DFT results

* LaMg4Ni in Pmma: DFT-r2SCAN magnetic moment 0.00 μB per formula unit
* CaAl2P2 in P63/mmc: r2SCAN+rVV10 net magnetic moment 0.00 μB per formula unit
* Th4Mn2Ni8Be3Si3As4N4 in I4/mmm: DFT-r2SCAN magnetic moment per formula unit 0.00 μB
* CaTa2O6 in P42/mnm: DFT-PBE magnetic moment 0.00 μB/formula unit
* Gd2Au2Sn in P4/mbm: HSE03 (remark: other calculations of this phase find no net moment) magnetic moment 14.49 μB per formula unit
* NaTlSr3O4 in R-3m: r2SCAN+rVV10 magnetic moment 0.00 μB per formula unit
* BaAl2O4 in R-3m: DFT-r2SCAN magnetic moment per formula unit 0.00 μB
* FeNi2 in Cmmm: DFT-PBEsol net magnetic moment 3.95 μB per formula unit
* AgMgPt2O6 in Cmmm: DFT-r2SCAN net magnetic moment 0.00 μB/formula unit
* CoPd3Ni2 in Amm2: TPSS (remark: another spin order may be lower) net magnetic moment 4.46 μB/formula unit
* V9CN8 in P-6m2: DFT-r2SCAN magnetic moment per formula unit 0.00 μB
* Fe2RuPdP4 in P-1: r2SCAN+rVV10 (remark: the magnetic order is undecided) total magnetic moment 0.01 μB per formula unit
* Na3Lu(PO4)2 in C2/m: r2SCAN0 net magnetic moment 0.00 μB/formula unit
* Lu3O3(BO3) in Pnma: DFT-r2SCAN net magnetic moment 0.00 μB per formula unit
* CaMoAsO6 in P312: DFT-HSE06 (remark: another spin order may be lower) magnetic moment 1.00 μB per formula unit
* Ba6IrGa2 in P-62m: DFT-r2SCAN total spin moment 0.00 μB per formula unit